Simulation summary

Q: What does r²SCAN+rVV10 give for the (110) tetragonal Cu2CdSnTe4 surface (I-42m, No. 121) (against: Si)?
A: The surface semilocal IP is 5.16 eV and the E_vac − E_CBM (semilocal DFT) is 4.98 eV.

Q: What does r²SCAN+rVV10 give for the (010) monoclinic MgSbO2Cl surface (P21/m, No. 11) (atoms: as cut)?
A: The surface semilocal IP is 5.42 eV and the E_vac − E_CBM (semilocal DFT) is 1.78 eV.

Q: What does r²SCAN+rVV10 give for the (210) monoclinic ZnIn2GeN4 surface (Pc, No. 7)?
A: The surface semilocal IP is 5.64 eV and the E_vac − E_CBM (semilocal DFT) is 4.72 eV.